Al3VO6 (P-1); r²SCAN+U; E_form: -3.15 eV atom⁻¹